Crystal  Symmetry  System  Functional  Remark  Result
Ag<sub>2</sub>BaGeS<sub>3</sub>Se  P2<sub>1</sub>, monoclinic  biaxially strained by -2% in the (100) plane  HSE06  -  d<sub>max</sub> from Se to its first coordination shell 2.917 Å; lattice strain Δd/d<sub>0</sub> of the (100) planes 3.206 %
C6H3Cl2NO2  P21/m  at 2 GPa  SOGGA  -  electron effective mass 2.08 m_e
FeGeMoO6  P42nm  -  r2SCAN+U  without LO-TO splitting  top zone-centre optical mode 820 cm-1
ferroelectric lithium tantalate  R3c, rhombohedral  nitrogen interstitial (N<sub>i</sub>)  DD-RSH-CAM  -  transition level (5+/4+) above E<sub>v</sub> 1.94 eV; transition level (5+/4+) below E<sub>c</sub> 4.74 eV; transition level (4+/3+) above E<sub>v</sub> 2.71 eV; transition level (4+/3+) below E<sub>c</sub> 3.97 eV; triple donor level (3+/2+) above E<sub>v</sub> 2.99 eV; triple donor level (3+/2+) below E<sub>c</sub> 3.69 eV